crystal & symmetry & functional & remark & energy of formation [eV/atom] \\
\hline
CdMgS2 & P4/mmm & HSE06 hybrid DFT & - & -1.09 \\
Li2Te2O5 & Pccn & r2SCAN meta-GGA & - & -1.54 \\
tetragonal K3InBr4 (potassium indium bromide) & I4/mmm & DFT (PBEsol) & - & -1.56 \\
monoclinic ClCs5F4 & C2/m & r2SCAN+D3(BJ)-ATM & - & -2.75 \\
BaZn6Ge2 & P4/mmm & r2SCAN meta-GGA & - & -0.19 \\
trigonal CrNaO6Se2 & P3 & r2SCAN+U & - & -1.46 \\
monoclinic ordered NaAuSe0.5S2.5 & C2 & TPSS & doubtful: it includes the strain energy of another functional's geometry & -0.30 \\
orthorhombic AgCO5Rb5 & Pmm2 & r2SCAN+rVV10 & - & -1.44 \\
monoclinic ordered Mg0.25Hg0.75Se0.25Te0.75 & Cm & r2SCAN-L & - & -0.34 \\
VAu & P4/mmm & r2SCAN+SOC & not the ground state; doubtful: it includes the strain energy of another functional's geometry & 0.03 \\
cubic HfMn4In intermetallic & F-43m & r2SCAN meta-GGA & - & -0.09 \\
monoclinic K2InPuBr6 (potassium indium plutonium bromide) & P2_1/c & r2SCAN+rVV10 & - & -1.71 \\
PtSe2 & P-3m1 & HSE06 hybrid DFT & it relaxed far from the starting structure & -0.49 \\
Zr2Bi & Cmcm & r2SCAN meta-GGA & - & -0.36 \\
orthorhombic Ca2ZnCrN4 (calcium zinc chromium nitride) & Pmn2_1 & r2SCAN meta-GGA & - & -0.83 \\
hexagonal CaAgBi intermetallic & P-6m2 & r2SCAN meta-GGA & - & -0.59 \\
MoPt2-type CrNi2 & Immm & r2SCAN meta-GGA & - & 0.01 \\
tetragonal ordered Zn0.2Hg0.8Se & I-4m2 & PET-OMAD-S+D3(BJ) (machine-learned potential) & - & -0.21 \\
Co2VSe4 & C2/m & r2SCAN meta-GGA & - & -0.54 \\
monoclinic SrCa2Sn4 intermetallic & C2/c & r2SCAN meta-GGA & - & -0.61 \\
tetragonal ordered Hf0.5Zr2.5Si2 & P4/m & r2SCAN meta-GGA & - & -0.92 \\
rhombohedral BiPo2Rb & R-3m & r2SCAN+rVV10 & - & -0.56 \\
monoclinic ordered AgAlS1.5Te0.5 & C2 & DFT (PBEsol) & - & -0.62 \\
orthorhombic Ir5Al6 intermetallic & Immm & AM05 & doubtful: it includes the strain energy of another functional's geometry & -0.87 \\